Simulation summary

* C40 NbSi2 [P6222]: SCAN total magnetic moment 0.00 μB/formula unit